r2SCAN run on Pt3MgO4 (Cmmm, #65) finished: unit-cell volume = 202.9 Å³, number of formula units Z = 2, volume per atom = 12.68 Å³
r2SCAN run on Al2Zn2Ba (I4/mmm, #139) finished: unit-cell volume (10 atoms) = 221.9 Å³
r2SCAN run on Ag8Cu8Hg8Ge7MoS32 (I-4, #82) finished: unit-cell volume (128 atoms) = 2748 Å³
SevenNet-l3i5 (machine-learned potential) run on MgPdSr (P-6m2, #187) finished: unit-cell volume = 82.08 Å³, number of formula units Z = 1